Simulation summary

With DFT-r2SCAN, we obtain for BaPt₂SnSb in P4/nmm a real part of the relative permittivity at 633 nm of -4.9 and an imaginary dielectric function ε_2(633 nm) of 13.

Calculations on Ti2MnNiPd2Al2 in P-4m2 with DFT-r2SCAN yield an average QTAIM charge of Ti of 1.42 e, an average QTAIM charge of Mn of -0.86 e, an average QTAIM charge of Ni of -1.12 e, an average QTAIM charge of Pd of -1.96 e and an average QTAIM charge of Al of 1.53 e.